DFT results

When GeSi₂H (P-3m1) is calculated with r²SCAN, the Eg (r2SCAN, no SOC) is 0.87 eV.

We ran HSE06 on EuMg₅ (C2/m) and found that its calculated band gap is 0.0 eV.